[r2SCAN+rVV10] AuGdBaTe3 (space group Cmcm): hole effective mass along the a axis = 0.19 m_e, hole eff. mass (c direction) = 0.82 m_e, effective hole mass parallel to b = 0.87 m_e
[GGA-PBEsol] ZnCr2 (space group I4/mmm), with the lattice vectors of Cr2Al: lowest zone-center optical phonon frequency (negative if imaginary) = -61.58 cm-1
[r²SCAN] InPt3Sb2 (space group Cmcm): interband ε2 at 0.5 eV = 104, interband ε2 at 0.75 eV = 45, interband ε2 at 1 eV = 28, interband ε2 at 1.25 eV = 30, interband ε2 at 1.5 eV = 24, interband ε2 at 2 eV = 15
[PBEsol, with the gap widened to HSE06's] CaGeF6 (space group R-3): electronic part of the relative permittivity after widening the bandgap to that of HSE06 = 1.9, total (electronic + ionic) dielectric constant with the gap shifted to that of HSE06 = 5.3
[MS0] Au6PdAg (space group I4/mmm): mean atomic volume = 16.5 A^3/atom
[r²SCAN] Sn2LaCa (space group Amm2): modulus of rigidity = 29 GPa, elastic modulus (E) = 74 GPa
[HSE] bixbyite Y2O3, F–O complex (F_O–O_i) (remark: the host may rearrange around F_O–O_i(+1)): defect magnetic moment μ in the q = +1 state = 0 μ_B
[r2SCAN+rVV10] ZnRb6Te4 (space group P6_3mc): energy above hull (E_hull) = 0.0 meV atom⁻¹, cohesive energy (E_coh) = 2.65 eV atom⁻¹, ρ_calc = 3.87 g cm⁻³, ΔEf with SOC = -1.127 eV atom⁻¹
[r2SCAN with HSE06 band edges] NaPO3NH3 (space group P6_3), C on the N site: zero-phonon line energy E_ZPL for capture of an electron by the defect with charge 0 = 4.79 eV, E_rel (e⁻ capture at q = 0) = 3.28 eV, ⟨ħω⟩ (e⁻ capture, initial q = 0) = 121 meV, lower bound on the Huang–Rhys factor S for electron capture in charge state 0 = 27.1, classical nonradiative multiphonon (NMP) barrier for electron capture in charge state 0 = 0.17 eV, emission maximum assuming radiative electron capture by a center of charge 0 = 1.51 eV
[r²SCAN] CoRhWMo (space group Pmmm), SL with (m, n) = (1, 1): mean density of states in a window of roughly ±0.4 eV centred on EF = 0.681 states/eV per atom
[r2SCAN+rVV10] zircon-type TbAsO4(110) on top of orthorhombic InGaN2(100) [wurtzite (11-20)]: work per unit area to separate the interface into two free surfaces = 0.817 J m⁻², shortest distance across the interface = 1.90 Å, interface dipole Δ = 0.332 eV
[r²SCAN] ZnAu5Li6 (space group C2/m): N_5d(EF) of Au in states/(eV·Au atom) = 0.057, N_3d(EF) of Zn in states/(eV·Zn atom) = 0.004
[r²SCAN] MnCo2NiTe6 (space group R3): minimum cobalt–tellurium bond distance d_min = 2.58 Å, minimum nickel–tellurium bond distance d_min = 2.58 Å, minimum manganese–tellurium bond distance d_min = 2.72 Å
[r²SCAN] Zn2PtRh (space group Fm-3m): electron–phonon coupling constant λ = 0.10, percentage of the electron-phonon coupling constant λ from the three lowest branches = 49 %, Tc = 0.00 K, anisotropic superconducting transition temperature = 0.00 K, electronic specific heat coefficient γ including electron-phonon enhancement = 3.1 mJ/(K² mol of formula units), total DOS at the Fermi level (both spins) = 0.30 per eV per atom
[HSE] a-O-Sc (40 at.% Sc, balance O), C interstitial, site-averaged (remark: this method failed its lab check; a learned potential made the glass): (3-/4-) thermodynamic transition level above the valence band edge = 3.70 eV, (3-/4-) thermodynamic transition level below the conduction band edge = 1.79 eV, (4+/2+) thermodynamic transition level above the valence band edge = 2.97 eV, (4+/2+) thermodynamic transition level below the conduction band edge = 2.52 eV, (2+/0) thermodynamic transition level above the valence band edge = 3.62 eV, (2+/0) thermodynamic transition level below the conduction band edge = 1.87 eV
[r2SCAN+rVV10] C4H15NO12Si5 (space group P21): principal component of the electric field gradient at the nitrogen site = -0.43 ×10²¹ V/m², quadrupole asymmetry parameter for nitrogen = 0.55, magnitude of e²qQ/h at the N site = 0.212 MHz, maximum nitrogen nuclear quadrupole resonance (NQR) frequency = 0.188 MHz